Computed values

DFT (r2SCAN) run on KO12P4Tb in P2_1, No. 4 (remark: 4f levels left out) finished: energy above the convex hull = 0.0 meV atom⁻¹, ρ = 3.59 g/cm^3
r2SCAN+U run on F6K2RbV in P2_1/c, No. 14 finished: energy above the convex hull = 23 meV atom⁻¹, ρ = 3.14 g/cm^3